Simulation summary

We ran r2SCAN on orthorhombic AlLa2Sn2 in Immm, No. 71 and found that its EFG V_zz (La) is 1.94 ×10²¹ V/m², its EFG asymmetry parameter η at the La site is 0.55, its size of the La NMR quadrupolar coupling C_Q is 9.65 MHz, its highest-frequency La NQR line is 2.00 MHz, its EFG V_zz (Al) is -1.98 ×10²¹ V/m² and its EFG asymmetry parameter η at the Al site is 0.51.
We ran r²SCAN+rVV10 on monoclinic O8ScTe2V in P2_1/c, No. 14 and found that its EFG V_zz (Sc) is -1.77 ×10²¹ V/m², its EFG asymmetry parameter η at the Sc site is 0.41, its size of the Sc NMR quadrupolar coupling C_Q is 9.40 MHz, its highest-frequency Sc NQR line is 1.98 MHz, its EFG V_zz (V) is 2.89 ×10²¹ V/m² and its EFG asymmetry parameter η at the V site is 0.82.